Calculated properties

crystal	symmetry	method	result
Ta12WO33	C2	r²SCAN	E_hull 0.0 meV/atom; cohesion energy 7.32 eV/atom; ρ 7.53 g/cm³; formation energy per atom including spin-orbit coupling -3.025 eV/atom
Hg2LaKCl8	P-1	r2SCAN+rVV10	E_hull 100 meV/atom; cohesion energy 3.10 eV/atom; ρ 4.00 g/cm³; formation energy per atom including spin-orbit coupling -1.673 eV/atom
C15H19NO	P-1	r2SCAN+rVV10	E_hull 155 meV/atom; cohesion energy 4.76 eV/atom; ρ 1.25 g/cm³
Cr4CdMgO8	F-43m	r2SCAN+U	E_hull 12 meV/atom; ρ 5.13 g/cm³